Computed values

According to r2SCAN meta-GGA, Y4NSeS2 (P2/m) has an electrons per atom (filled shells, Y 4d) of 1.8, a band centre from the Fermi level (filled shells, Y 4d) of -3.48 eV, an electrons per atom (filled shells, N 2p) of 4.2, a band centre from the Fermi level (filled shells, N 2p) of -3.92 eV, an electrons per atom (filled shells, Se 4p) of 4.6 and a band centre from the Fermi level (filled shells, Se 4p) of -5.15 eV.